DFT results

Crystal, Symmetry, Functional, Result
ScZr2Ag, "Cm, #8", r2SCAN meta-GGA, ω_p 2.52 eV; root mean square (RMS) electron velocity on the Fermi surface 2.61 ×10⁵ m/s; ρ·λ 22.2 ×10⁻¹⁶ Ω m²; lowest plasma frequency ω_p 2.14 eV; max. plasma freq. 2.83 eV; ρλ along the most favorable axis 17.2 ×10⁻¹⁶ Ω m²
In6GaSn2, "C2/m, #12", r2SCAN meta-GGA, ω_p 7.37 eV; root mean square (RMS) electron velocity on the Fermi surface 11.6 ×10⁵ m/s; ρ·λ 11.0 ×10⁻¹⁶ Ω m²; lowest plasma frequency ω_p 7.04 eV; max. plasma freq. 7.71 eV; ρλ along the most favorable axis 10.2 ×10⁻¹⁶ Ω m²
Ba5Pt2Zn5, "C2/m, #12", r2SCAN meta-GGA, ω_p 2.72 eV; root mean square (RMS) electron velocity on the Fermi surface 3.62 ×10⁵ m/s; ρ·λ 26.2 ×10⁻¹⁶ Ω m²; lowest plasma frequency ω_p 2.46 eV; max. plasma freq. 2.85 eV; ρλ along the most favorable axis 23.6 ×10⁻¹⁶ Ω m²
Sc6ZrAl, "Cmmm, #65", r2SCAN meta-GGA, ω_p 1.79 eV; root mean square (RMS) electron velocity on the Fermi surface 1.69 ×10⁵ m/s; ρ·λ 27.9 ×10⁻¹⁶ Ω m²; lowest plasma frequency ω_p 1.26 eV; max. plasma freq. 2.32 eV; ρλ along the most favorable axis 17.9 ×10⁻¹⁶ Ω m²
ThCo2Ge2, I4/mmm, r2SCAN meta-GGA, ω_p 4.37 eV; root mean square (RMS) electron velocity on the Fermi surface 4.92 ×10⁵ m/s; ρ·λ 13.4 ×10⁻¹⁶ Ω m²; lowest plasma frequency ω_p 3.89 eV; max. plasma freq. 5.21 eV; ρλ along the most favorable axis 10.0 ×10⁻¹⁶ Ω m²
Nb6RhZn, "I4/mmm, #139", r2SCAN meta-GGA, ω_p 3.64 eV; root mean square (RMS) electron velocity on the Fermi surface 3.38 ×10⁵ m/s; ρ·λ 14.3 ×10⁻¹⁶ Ω m²; lowest plasma frequency ω_p 3.02 eV; max. plasma freq. 3.92 eV; ρλ along the most favorable axis 12.8 ×10⁻¹⁶ Ω m²
LaAu3Ga3, "Pmmn, #59", r2SCAN meta-GGA, ω_p 4.40 eV; root mean square (RMS) electron velocity on the Fermi surface 6.99 ×10⁵ m/s; ρ·λ 19.1 ×10⁻¹⁶ Ω m²; lowest plasma frequency ω_p 3.96 eV; max. plasma freq. 4.97 eV; ρλ along the most favorable axis 15.5 ×10⁻¹⁶ Ω m²
Ba2MgGa4Al3, "P-4m2, #115", r2SCAN meta-GGA, ω_p 3.69 eV; root mean square (RMS) electron velocity on the Fermi surface 6.47 ×10⁵ m/s; ρ·λ 25.3 ×10⁻¹⁶ Ω m²; lowest plasma frequency ω_p 2.23 eV; max. plasma freq. 4.23 eV; ρλ along the most favorable axis 20.2 ×10⁻¹⁶ Ω m²
Ca4NiGa, "C2/c, #15", r2SCAN meta-GGA, ω_p 2.25 eV; root mean square (RMS) electron velocity on the Fermi surface 3.03 ×10⁵ m/s; ρ·λ 31.9 ×10⁻¹⁶ Ω m²; lowest plasma frequency ω_p 2.05 eV; max. plasma freq. 2.39 eV; ρλ along the most favorable axis 28.0 ×10⁻¹⁶ Ω m²
Y3Mg3RhCuAu, P-6, r2SCAN meta-GGA, ω_p 3.39 eV; root mean square (RMS) electron velocity on the Fermi surface 3.36 ×10⁵ m/s; ρ·λ 16.4 ×10⁻¹⁶ Ω m²; lowest plasma frequency ω_p 2.61 eV; max. plasma freq. 4.56 eV; ρλ along the most favorable axis 9.13 ×10⁻¹⁶ Ω m²
Y2FeRhAl4, Amm2, r2SCAN meta-GGA, ω_p 2.77 eV; root mean square (RMS) electron velocity on the Fermi surface 2.90 ×10⁵ m/s; ρ·λ 19.8 ×10⁻¹⁶ Ω m²; lowest plasma frequency ω_p 1.99 eV; max. plasma freq. 3.40 eV; ρλ along the most favorable axis 13.2 ×10⁻¹⁶ Ω m²
MgTi5In2, Amm2, r2SCAN meta-GGA, ω_p 1.93 eV; root mean square (RMS) electron velocity on the Fermi surface 2.54 ×10⁵ m/s; ρ·λ 36.8 ×10⁻¹⁶ Ω m²; lowest plasma frequency ω_p 1.55 eV; max. plasma freq. 2.34 eV; ρλ along the most favorable axis 25.3 ×10⁻¹⁶ Ω m²
SrNiAuGa2, "P4/nmm, #129", r2SCAN meta-GGA, ω_p 4.63 eV; root mean square (RMS) electron velocity on the Fermi surface 5.92 ×10⁵ m/s; ρ·λ 14.0 ×10⁻¹⁶ Ω m²; lowest plasma frequency ω_p 3.09 eV; max. plasma freq. 5.24 eV; ρλ along the most favorable axis 10.9 ×10⁻¹⁶ Ω m²
BaIrB, "P4/nmm, #129", r²SCAN+rVV10, ω_p 1.24 eV; root mean square (RMS) electron velocity on the Fermi surface 2.57 ×10⁵ m/s; ρ·λ 85.1 ×10⁻¹⁶ Ω m²; lowest plasma frequency ω_p 1.09 eV; max. plasma freq. 1.31 eV; ρλ along the most favorable axis 78.6 ×10⁻¹⁶ Ω m²
Ru2AlSn, Fm-3m, r2SCAN meta-GGA, ω_p 5.94 eV; root mean square (RMS) electron velocity on the Fermi surface 8.24 ×10⁵ m/s; ρ·λ 11.9 ×10⁻¹⁶ Ω m²
In4GaSn, C2/m, r2SCAN meta-GGA, ω_p 5.42 eV; root mean square (RMS) electron velocity on the Fermi surface 8.20 ×10⁵ m/s; ρ·λ 15.0 ×10⁻¹⁶ Ω m²; lowest plasma frequency ω_p 4.86 eV; max. plasma freq. 5.94 eV; ρλ along the most favorable axis 13.0 ×10⁻¹⁶ Ω m²
La3Zn2Ga3, "Cmcm, #63", r2SCAN meta-GGA, ω_p 1.51 eV; root mean square (RMS) electron velocity on the Fermi surface 2.97 ×10⁵ m/s; ρ·λ 69.7 ×10⁻¹⁶ Ω m²; lowest plasma frequency ω_p 1.32 eV; max. plasma freq. 1.62 eV; ρλ along the most favorable axis 58.2 ×10⁻¹⁶ Ω m²
Sc2RuPdGa4, "Amm2, #38", r2SCAN meta-GGA, ω_p 3.93 eV; root mean square (RMS) electron velocity on the Fermi surface 3.88 ×10⁵ m/s; ρ·λ 13.4 ×10⁻¹⁶ Ω m²; lowest plasma frequency ω_p 3.20 eV; max. plasma freq. 4.57 eV; ρλ along the most favorable axis 10.1 ×10⁻¹⁶ Ω m²
YNiSb2, "P4/nmm, #129", r2SCAN meta-GGA, ω_p 4.19 eV; root mean square (RMS) electron velocity on the Fermi surface 5.32 ×10⁵ m/s; ρ·λ 16.7 ×10⁻¹⁶ Ω m²; lowest plasma frequency ω_p 2.49 eV; max. plasma freq. 4.82 eV; ρλ along the most favorable axis 13.0 ×10⁻¹⁶ Ω m²
Ti2NbIn, "Cmcm, #63", r2SCAN meta-GGA, ω_p 2.76 eV; root mean square (RMS) electron velocity on the Fermi surface 2.33 ×10⁵ m/s; ρ·λ 16.7 ×10⁻¹⁶ Ω m²; lowest plasma frequency ω_p 2.56 eV; max. plasma freq. 2.96 eV; ρλ along the most favorable axis 14.2 ×10⁻¹⁶ Ω m²
TaNbWMn, "F-43m, #216", r2SCAN meta-GGA, ω_p 5.53 eV; root mean square (RMS) electron velocity on the Fermi surface 6.81 ×10⁵ m/s; ρ·λ 11.9 ×10⁻¹⁶ Ω m²; current spin polarization -57 %
La4SiTeS2, "P2/m, #10", r²SCAN+rVV10, ω_p 3.31 eV; root mean square (RMS) electron velocity on the Fermi surface 5.51 ×10⁵ m/s; ρ·λ 25.9 ×10⁻¹⁶ Ω m²; lowest plasma frequency ω_p 2.90 eV; max. plasma freq. 3.72 eV; ρλ along the most favorable axis 21.8 ×10⁻¹⁶ Ω m²
La2Zn2Ge3, "Cmcm, #63", r2SCAN meta-GGA, ω_p 2.85 eV; root mean square (RMS) electron velocity on the Fermi surface 3.82 ×10⁵ m/s; ρ·λ 27.8 ×10⁻¹⁶ Ω m²; lowest plasma frequency ω_p 2.63 eV; max. plasma freq. 3.00 eV; ρλ along the most favorable axis 26.7 ×10⁻¹⁶ Ω m²
SrNi2P, "R-3m, #166", r2SCAN meta-GGA, ω_p 4.92 eV; root mean square (RMS) electron velocity on the Fermi surface 5.70 ×10⁵ m/s; ρ·λ 12.7 ×10⁻¹⁶ Ω m²; lowest plasma frequency ω_p 1.02 eV; max. plasma freq. 5.98 eV; ρλ along the most favorable axis 8.65 ×10⁻¹⁶ Ω m²
Ir3Te2Se6, "R-3, #148", r2SCAN meta-GGA, ω_p 2.35 eV; root mean square (RMS) electron velocity on the Fermi surface 3.54 ×10⁵ m/s; ρ·λ 33.0 ×10⁻¹⁶ Ω m²; lowest plasma frequency ω_p 1.71 eV; max. plasma freq. 2.60 eV; ρλ along the most favorable axis 27.3 ×10⁻¹⁶ Ω m²
BaPd2Al2, "I4/mmm, #139", r2SCAN meta-GGA, ω_p 5.25 eV; root mean square (RMS) electron velocity on the Fermi surface 7.10 ×10⁵ m/s; ρ·λ 13.0 ×10⁻¹⁶ Ω m²; lowest plasma frequency ω_p 3.49 eV; max. plasma freq. 5.94 eV; ρλ along the most favorable axis 10.3 ×10⁻¹⁶ Ω m²
Sc2Ti, "C2/m, #12", r2SCAN meta-GGA, ω_p 1.18 eV; root mean square (RMS) electron velocity on the Fermi surface 1.39 ×10⁵ m/s; ρ·λ 53.6 ×10⁻¹⁶ Ω m²; lowest plasma frequency ω_p 1.12 eV; max. plasma freq. 1.25 eV; ρλ along the most favorable axis 46.6 ×10⁻¹⁶ Ω m²
La2RhCuGe2, P-6m2, r2SCAN meta-GGA, ω_p 3.73 eV; root mean square (RMS) electron velocity on the Fermi surface 3.82 ×10⁵ m/s; ρ·λ 15.3 ×10⁻¹⁶ Ω m²; lowest plasma frequency ω_p 2.01 eV; max. plasma freq. 4.34 eV; ρλ along the most favorable axis 12.5 ×10⁻¹⁶ Ω m²
Sr3In8Al3, Immm, r2SCAN meta-GGA, ω_p 4.45 eV; root mean square (RMS) electron velocity on the Fermi surface 7.50 ×10⁵ m/s; ρ·λ 20.0 ×10⁻¹⁶ Ω m²; lowest plasma frequency ω_p 3.65 eV; max. plasma freq. 5.13 eV; ρλ along the most favorable axis 15.1 ×10⁻¹⁶ Ω m²
BaAgAuGa2, "Imm2, #44", r2SCAN meta-GGA, ω_p 4.35 eV; root mean square (RMS) electron velocity on the Fermi surface 7.04 ×10⁵ m/s; ρ·λ 19.8 ×10⁻¹⁶ Ω m²; lowest plasma frequency ω_p 4.14 eV; max. plasma freq. 4.68 eV; ρλ along the most favorable axis 16.7 ×10⁻¹⁶ Ω m²
Nb6RuPd, "I4/mmm, #139", r2SCAN meta-GGA, ω_p 4.07 eV; root mean square (RMS) electron velocity on the Fermi surface 3.55 ×10⁵ m/s; ρ·λ 12.1 ×10⁻¹⁶ Ω m²; lowest plasma frequency ω_p 3.22 eV; max. plasma freq. 4.44 eV; ρλ along the most favorable axis 10.5 ×10⁻¹⁶ Ω m²
CaAu4Si, Cmcm, r2SCAN meta-GGA, ω_p 4.68 eV; root mean square (RMS) electron velocity on the Fermi surface 6.77 ×10⁵ m/s; ρ·λ 16.5 ×10⁻¹⁶ Ω m²; lowest plasma frequency ω_p 3.55 eV; max. plasma freq. 5.32 eV; ρλ along the most favorable axis 12.6 ×10⁻¹⁶ Ω m²